Simulation summary

Crystal; Symmetry; Method; net magnetization [μB per atom]
Ru2CrGe; Fm-3m; DFT (r2SCAN); 0.00
GdCo2Ge2; I4/mmm; DFT (PBEsol); 0.00
CeMgSbN; P4/nmm; r²SCAN+rVV10; 0.00
Ce3Cr2N6; I4/mmm; DFT (r2SCAN); 0.00